Calculated properties

Crystal  Theory  Remark  Static relative permittivity ε_r
a-Al₀.₃₉Sn₀.₃₆In₀.₂₅O₁.₆₈  r2SCAN  a learned potential made the glass  12.465
a-Si₀.₈₉Ca₀.₁₁O₁.₈₉  r2SCAN  a learned potential made the glass  5.012